Computed values

compound & symmetry & case & functional & result \\
\hline
monoclinic Sc$_{6}$AgC$_{3}$ & P2$_{1}$/m & - & DFT-r2SCAN & plasma frequency 1.60 eV; rms Fermi velocity 1.57 ×10⁵ m/s; resistivity times mean free path 35.1 ×10⁻¹⁶ Ω m²; lowest plasma frequency 0.87 eV; highest plasma frequency 2.24 eV; resistivity times mean free path along best axis 21.7 ×10⁻¹⁶ Ω m² \\
cubic Sr$_{2}$CoZrO$_{6}$ & Fm$\bar{3}$m & - & r²SCAN+U & energy above hull 33 meV/atom; density 5.76 g/cm³ \\
tetragonal CaAuZn$_{2}$Sn & I4mm & - & SevenNet-l3i5 (machine-learned potential) & energy of formation -0.42 eV/atom \\
rhombohedral Ba$_{10}$N$_{5}$ICl$_{4}$ & R$\bar{3}$m & - & DFT-HSE06 & theoretical band gap 1.90 eV \\
orthorhombic Ga$_{5}$AlP$_{4}$Bi$_{2}$ & Pmm2 & - & PET-OMat-S (machine-learned potential) & lowest optical phonon at the zone centre (negative if imaginary) 36.75 cm⁻¹; mean lattice thermal conductivity at 300 K 6.153 W/(m K); mean lattice thermal conductivity at 300 K with a single isotope of each element 6.202 W/(m K) \\
Ca2Zr7O16 & R-3 & at 300 K & DFT-r2SCAN & frequency below which heat is carried (50%) 83 cm-1; frequency below which heat is carried (90%) 160 cm-1 \\
orthorhombic W$_{4}$Mo & Fmmm & - & PET-OMAD-S (machine-learned potential) & lowest optical phonon at the zone centre (negative if imaginary) 73.15 cm⁻¹ \\
monoclinic LaCoAl & C2/m & - & DFT-PBEsol & volume 19.4 Å³/atom \\
LaPdIn2Si & I4mm & - & PET-OMat-S (machine-learned potential) & bulk modulus 79 GPa \\
Y4GeS3 & Cmmm & - & r²SCAN, with independent particles & film's extinction coefficient k at 365 nm 1.38; film's refractive index n at 365 nm 2.14 \\
orthorhombic K$_{2}$InCl$_{5}$·H$_{2}$O & Pnma & (210) surface, H termination above KClO & DFT-r2SCAN & outer atoms move out from slab middle (H) 0.15 Å \\
tetragonal Mg$_{5}$SeTe$_{4}$ & I$\bar{4}$m2 & - & DFT-PBEsol & volume 31.8 Å³/atom \\